MS2 gives TiNiAl3 (space group Cmcm) a density of states within about 0.4 eV of the Fermi level of 0.642 states/eV per atom.
r2SCAN gives Sn2PdSc (space group I4/mmm, #139) a reflectance (450 nm) of 59 %, a reflectance (550 nm) of 64 %, a reflectance (633 nm) of 69 % and a reflectance (650 nm) of 69 %.
PBE0 predicts that the complex formed by a silicon-site vacancy and a hafnium atom occupying a silicon lattice site (V_{Si}–Hf_{Si}) in low quartz (silica) (remark: the host may rearrange around Hf_Si–v_Si(-1); Hf_Si–v_Si(-4) can rearrange into a lower defect; Hf_Si–v_Si(-4) has rearranged away from the named sites; Hf_Si–v_Si(-4) may not be converged; Hf_Si–v_Si can rearrange into a lower defect) has a transition level above valence band (-1/-4) of 6.30 eV.
r2SCAN+rVV10 predicts that Ag3Sn(100) on AgTcO4(101) (remark: this method failed a lab check: work of separation) has a work of separation of 0.98 J/m².
r2SCAN predicts that GaAg2Mg (space group P4/mmm, #123) has a resistivity times mean free path along worst axis of 9.54 ×10⁻¹⁶ Ω m².
r2SCAN predicts that GaCo2Y6 (space group Immm, #71) has a states at the Fermi level of 0.65 per eV per atom.
r2SCAN shifted to the HSE06 gap predicts that Zn2MgRb2S4 (space group C2/m, #12) has an onset of direct absorption at 1 per μm of 3.82 eV, a calculated onset above band gap of 0.07 eV, an onset of direct absorption at 10 per μm of 4.79 eV, a direct absorption at 589 nm of 0.00 per μm and an efficiency of an ideal solar cell 0.5 μm thick by direct absorption of 0.2 %.
r2SCAN gives Pd6GeSb2 (space group P-62m, #189) an interband ε2 (0.5 eV) of 31, an interband ε2 (0.75 eV) of 45, an interband ε2 (1 eV) of 31, an interband ε2 (1.25 eV) of 23, an interband ε2 (1.5 eV) of 22 and an interband ε2 (2 eV) of 26.
r2SCAN+U gives Ba3MnFe2O8 (space group P-3m1) a largest spin moment within a sphere of 3.53 μB.
r2SCAN gives Pu2CoRbS4 (space group Cmcm, #63) a sizes of spin moments (with spin-orbit coupling, Co) of 1.90 μB and a sizes of spin moments (with spin-orbit coupling, Pu) of 4.58 μB.
r2SCAN+rVV10 shifted to the HSE06 gap gives K2MnSe2 (space group Ibam) a refractive index at long wavelengths of 2.03, an electronic permittivity of 4.14, a refractive index at 589 nm of 2.14, a birefringence at long wavelengths of 0.102, a birefringence at 589 nm of 0.128 and a Abbe number of 13.
r2SCAN+rVV10 gives PtSn2(111) on MgSiAs2(100) a shortest distance across of 2.38 Å and an interface dipole of -0.26 eV.
r2SCAN gives ZnCuCa (space group Pnma, #62) a reflectance (450 nm) of 66 %, a reflectance (550 nm) of 70 %, a reflectance (633 nm) of 68 % and a reflectance (650 nm) of 67 %.
r2SCAN gives Zr in place of Ti at the interface of Ti5Si3(10-11) on Si(001) (1.69×10¹⁴ per cm²) (remark: the contact is strongly strained; an idealized interface; this method failed its lab check) a segregation energy (from the interior of Ti5Si3) of -0.31 eV.
r2SCAN+rVV10 predicts that the (100) surface of OsK2RbO4 (space group I-4m2, #119) (12.7 Å film) (remark: doubtful: the reference from which the result counts may be unsound) has a surface energy of 0.60 J/m².
r2SCAN gives Ag2AsOF5 (space group Imm2, #44) a distance to the next valence band of 0.15 eV.
r2SCAN gives V2MnNa2Se6 (space group C2/m, #12) a plasma frequency of 0.26 eV, a rms Fermi velocity of 0.91 ×10⁵ m/s, a resistivity times mean free path of 715 ×10⁻¹⁶ Ω m², a lowest plasma frequency of 0.20 eV, a highest plasma frequency of 0.30 eV and a resistivity times mean free path along best axis of 555 ×10⁻¹⁶ Ω m².
r2SCAN gives Zr4C2O (space group C2/m, #12) an interband ε2 (0.5 eV) of 24, an interband ε2 (0.75 eV) of 26, an interband ε2 (1 eV) of 20, an interband ε2 (1.25 eV) of 18, an interband ε2 (1.5 eV) of 21 and an interband ε2 (2 eV) of 16.
r2SCAN with HSE06 band edges predicts that a zirconium atom occupying a samarium lattice site (Zr_{Sm}) in CsSmC2O6 (space group C2/c, #15) (in the growth that favours it most) has a formation energy with Fermi level at valence band top (charge +1) of -2.34 eV, a formation energy with Fermi level at valence band top (charge 0) of 1.96 eV and a formation energy with Fermi level at valence band top (charge -1) of 8.04 eV.
r2SCAN predicts that Pd5Ni2La4 (space group P2/m, #10) has a field gradient Vzz (Ni) of 4.55 ×10²¹ V/m², a field gradient's asymmetry (Ni) of 0.56, a quadrupole coupling size (Ni) of 17.8 MHz and a highest NQR line (Ni) of 9.36 MHz.
r2SCAN+U predicts that CrPdF6 (space group P-1, #2) (at 300 K) has a cubic forces at classical thermal displacements percent of harmonic of 19, a four phonon percent of heat carrying phonons scattering of 7 and a tunnelling percent of conductivity of 4.
r2SCAN predicts that Ag2Ga2SeS3 (space group C2) has an energy above hull of 3 meV/atom, a cohesive energy of 3.46 eV/atom and a density of 4.94 g/cm³.
a photovoltaic cell's simulation (drift-diffusion, with HSE06's gap and AMSET on r2SCAN's bands) predicts that Bi3InSe6 (space group R3m) has a cell efficiency under the laser at 638 nm of 1.7 %, a fill factor under the laser at 638 nm of 39 %, a short-circuit current per watt under the laser at 638 nm of 514 mA/W and an open-circuit voltage under the laser at 638 nm of 0.09 V.
r2SCAN+rVV10 with HSE06 band edges predicts that antisite tellurium on the vanadium sublattice (Te_{V}) in VScTe2O8 (space group P2_1/c, #14) has a transition level above valence band (-1/-2) of 2.87 eV and a transition level below conduction band (-1/-2) of 1.12 eV.